First-principles data

Li₄PtRhO₆ (space group C2) by r2SCAN → EFG V_zz (Rh) -18.1 ×10²¹ V/m², EFG asymmetry (Rh) 0.02
AgBiNiTe₃ (space group Pnma) by r²SCAN+rVV10 → EFG V_zz (Ni) -3.28 ×10²¹ V/m², EFG asymmetry (Ni) 0.74, unsigned quadrupole coupling constant (QCC) of Ni 12.8 MHz, highest pure quadrupole resonance frequency of nickel 6.98 MHz